Computed values

| Compound | Space group | Functional | Volume of the unit cell (Z = 4) [Å³] |
|---|---|---|---|
| LaAuSnS3 | Cmcm | DFT (PBEsol) | 605.2 |